r2SCAN predicts that the He interstitial (He(i)) in BaHf12P15 in P-62m, no. 189 has a change in total cell magnetisation on addition of one helium atom of 0.00 Bohr magnetons.